First-principles data

Compound	Theory	Remark	Result
AlAs(110) on a Rb2Se(110) substrate	r²SCAN+rVV10	-	work of separation (WoS) 0.720 J/m²; smallest cross-interface atomic separation 2.41 Å; interface dipole 2.79 eV
Mo3Ga(110) on an orthorhombic BaTiO3(010) substrate	r²SCAN+rVV10	this method failed a lab check: work of separation	work of separation (WoS) 2.00 J/m²
ZnAl2S4(110) on a tetragonal BaTiO3(110) substrate	r²SCAN+rVV10	-	work of separation (WoS) 0.888 J/m²; smallest cross-interface atomic separation 1.73 Å
Ibam Ba2ZnBi2(010) on R-3c Ga2O3(01-12)	r²SCAN+rVV10	-	work of separation (WoS) 1.20 J/m²; smallest cross-interface atomic separation 2.58 Å; interface dipole -1.40 eV
P-3m1 Sc2C(0001) on Fm-3m CaO(100)	r²SCAN+rVV10	this method failed a lab check: work of separation	work of separation (WoS) 0.425 J/m²
Fddd TiSi2(010) on Pm-3m RuAl(110)	r²SCAN+rVV10	-	work of separation (WoS) 4.19 J/m²; smallest cross-interface atomic separation 2.26 Å; V_CPD -0.264 eV
TiO2(112) (I4_1/amd) on a Ca3Ti2O7(100) substrate, coincidence cell 2	r²SCAN+rVV10	-	work of separation (WoS) 1.50 J/m²; smallest cross-interface atomic separation 1.76 Å; interface dipole 4.13 eV
Fd-3m La2Zr2O7(110) on F-43m BeSe(110)	r²SCAN+rVV10	-	work of separation (WoS) 1.06 J/m²; smallest cross-interface atomic separation 1.54 Å; interface dipole -1.75 eV
TbMg(110) on a RuO2(100) substrate	r²SCAN+rVV10	-	work of separation (WoS) 6.56 J/m²; smallest cross-interface atomic separation 1.94 Å; V_CPD -2.14 eV
Sr3BiN(100) on a SrMoO4(001) substrate	r²SCAN+rVV10	-	work of separation (WoS) 1.21 J/m²; smallest cross-interface atomic separation 1.80 Å; interface dipole -1.03 eV
Cc Cu2SiSe3(010) on F-43m InAs(110)	r²SCAN+rVV10	-	work of separation (WoS) 0.49 J/m²; smallest cross-interface atomic separation 2.38 Å; interface dipole 0.30 eV
TiW(110) [bcc (110)] on an InSb(110) substrate	r²SCAN+rVV10	this method failed a lab check: work of separation	work of separation (WoS) 2.48 J/m²
TiTc(110) on a CoSi(110) substrate	r²SCAN+rVV10	-	work of separation (WoS) 4.63 J/m²; smallest cross-interface atomic separation 2.26 Å; V_CPD -0.47 eV
Fm-3m VN(100) on R-3m LaCuO2(01-12)	r²SCAN+rVV10	this method failed a lab check: work of separation	work of separation (WoS) 1.16 J/m²
MgO2H2(0001) on a cubic HfO2(111) substrate	r²SCAN+rVV10	-	work of separation (WoS) 0.410 J/m²; smallest cross-interface atomic separation 1.91 Å; interface dipole -0.626 eV
Pt(111) on a KCl(100) substrate, coincidence cell 2	r²SCAN+rVV10	this method failed a lab check: work of separation	work of separation (WoS) 0.509 J/m²